Computed values

1. Y₂Ga₂AlN₅ (I4mm): MACE-MPA-0 (machine-learned potential) cell volume V 243.2 Å³, number of atoms in the cell 20